| Formula | Symmetry | experiment | Method | Result |
|---|---|---|---|---|
| NbMo4Ni4P4 (niobium molybdenum nickel phosphide) | I4/m | - | r2SCAN | G-modulus 101 GPa; elastic modulus (E) 268 GPa |
| Ca3MgAu2 intermetallic | Immm | - | r2SCAN | G-modulus 17.3 GPa; elastic modulus (E) 45.8 GPa; Poisson ratio (ν) 0.32; theoretical density 5.65 g/cm³; bulk modulus 43.2 GPa; universal anisotropy factor A_U 0.98 |
| ScGaAl2S6 (scandium gallium aluminum sulfide) | C2/c | - | r2SCAN | G-modulus 29.7 GPa; elastic modulus (E) 78.8 GPa; Poisson ratio (ν) 0.33; theoretical density 2.95 g/cm³; bulk modulus 73.7 GPa; universal anisotropy factor A_U 2.2 |
| LaPSe4 | P21/m | - | r2SCAN+rVV10 | G-modulus 8.1 GPa; elastic modulus (E) 21.8 GPa; Poisson ratio (ν) 0.34; theoretical density 4.69 g/cm³; bulk modulus 18.8 GPa; universal anisotropy factor A_U 4.2 |
| La2NiRhB2N2 | P-4m2 | - | r2SCAN | G-modulus 75.1 GPa; elastic modulus (E) 196 GPa; Poisson ratio (ν) 0.31; theoretical density 7.54 g/cm³; bulk modulus 168 GPa; universal anisotropy factor A_U 0.29 |
| Cd2ZnSe3 | Imm2 | - | r2SCAN+rVV10 | G-modulus 18 GPa; elastic modulus (E) 50 GPa |
| TiMnRh2 intermetallic | P4/mmm | - | r2SCAN | G-modulus 83.2 GPa; elastic modulus (E) 218 GPa; Poisson ratio (ν) 0.31; theoretical density 8.85 g/cm³; bulk modulus 189 GPa; universal anisotropy factor A_U 0.15 |
| La2CuAuAl6 | P4mm | - | r2SCAN | G-modulus 55.9 GPa; elastic modulus (E) 139 GPa; Poisson ratio (ν) 0.24; theoretical density 5.75 g/cm³; bulk modulus 88.6 GPa; universal anisotropy factor A_U 0.27 |
| DyPt2Si2 | P4/nmm | - | r2SCAN | G-modulus 41 GPa; elastic modulus (E) 114 GPa |
| KAuSe2 (potassium gold selenide) | P4/mbm | - | r2SCAN | G-modulus 12 GPa; elastic modulus (E) 31 GPa |
| Zr4AsTe5 | C2/m | - | r2SCAN+rVV10 | G-modulus 36 GPa; elastic modulus (E) 90 GPa |
| Pd2SbTe | P-6m2 | - | r2SCAN+rVV10 | G-modulus 30 GPa; elastic modulus (E) 82 GPa |
| LuScAl2O6 (lutetium scandium aluminum oxide) | Ibca | - | r2SCAN | G-modulus 99 GPa; elastic modulus (E) 251 GPa |
| Ti8C3P2N3 | P-3m1 | - | r2SCAN | G-modulus 164 GPa; elastic modulus (E) 399 GPa; Poisson ratio (ν) 0.22; theoretical density 4.92 g/cm³; bulk modulus 234 GPa; universal anisotropy factor A_U 0.10 |
| Be2Ge2AsP3 | C2 | - | r2SCAN | G-modulus 67.7 GPa; elastic modulus (E) 161 GPa; Poisson ratio (ν) 0.19; theoretical density 3.81 g/cm³; bulk modulus 87.3 GPa; universal anisotropy factor A_U 0.26 |
| Cd2ZnTe3 (cadmium zinc telluride) | Cc | - | r2SCAN+rVV10 | G-modulus 17 GPa; elastic modulus (E) 45 GPa |
| Nb4AlC3 MAX phase | - | shear modulus = 127 GPa (413 MAX phase), Young's modulus = 306 GPa (413 MAX phase), Poisson's ratio = 0.2 (413 MAX phase), density = 7.06 g/cm³ (theoretical density from lattice parameters) | r2SCAN | G-modulus 154 GPa; elastic modulus (E) 376 GPa; Poisson ratio (ν) 0.22; theoretical density 6.95 g/cm³; bulk modulus 226 GPa; universal anisotropy factor A_U 0.07 |
| MoPt9Cu2 intermetallic | P4/mmm | - | r2SCAN | G-modulus 90.3 GPa; elastic modulus (E) 243 GPa; Poisson ratio (ν) 0.34; theoretical density 18.7 g/cm³; bulk modulus 258 GPa; universal anisotropy factor A_U 0.33 |
| CuFeAu2O6 (copper iron gold oxide) | C2/c | - | r2SCAN+U | G-modulus 67.9 GPa; elastic modulus (E) 175 GPa; Poisson ratio (ν) 0.29; theoretical density 8.74 g/cm³; bulk modulus 134 GPa; universal anisotropy factor A_U 0.60 |
| Cu4CrSe4 | I-42m | - | r2SCAN | G-modulus 26.4 GPa; elastic modulus (E) 69.9 GPa; Poisson ratio (ν) 0.33; theoretical density 5.91 g/cm³; bulk modulus 67.1 GPa; universal anisotropy factor A_U 0.32 |
| Na3Nb2O4 (sodium niobium oxide) | P-3m1 | - | r2SCAN+rVV10 | G-modulus 42 GPa; elastic modulus (E) 112 GPa |
| K4ZnW3O12 (potassium zinc tungsten oxide) | P-1 | - | r2SCAN | G-modulus 14.0 GPa; elastic modulus (E) 36.4 GPa; Poisson ratio (ν) 0.30; theoretical density 4.53 g/cm³; bulk modulus 29.9 GPa; universal anisotropy factor A_U 0.84 |
| LaBN2 | P-1 | - | r2SCAN+rVV10 | G-modulus 63 GPa; elastic modulus (E) 163 GPa |
| iron(II) diphosphate (Fe2P2O7) | P-1 | - | r2SCAN+U | G-modulus 51.0 GPa; elastic modulus (E) 133 GPa; Poisson ratio (ν) 0.30; theoretical density 3.85 g/cm³; bulk modulus 92.9 GPa; universal anisotropy factor A_U 2.0 |